Calculated properties

Within AMSET without the carriers' screening of phonons (r2SCAN's bands fitted to HSE06's, with spin-orbit coupling), NaSr₂Zr₂TaN₆ (C2/m, #12) (temperature: 300, bands: hse06, carriers: electrons, doping: 19) is found to have a S (AMSET, n_e = 10¹⁹ cm⁻³, T = 300 K) of -135 μV K⁻¹, a maximum n-type power factor at room temperature (AMSET) of 2.9 μW/(cm K²), a peak n-type thermoelectric power factor S²σ at room temperature along the most favorable axis, from AMSET of 5.9 μW/(cm K²), a best-to-worst-axis S²σ ratio at room temperature from AMSET, at the electron concentration that maximizes the best-axis S²σ of 1.3 and a zT_max (n-type, 300 K, assumed κ_lat) of 0.09.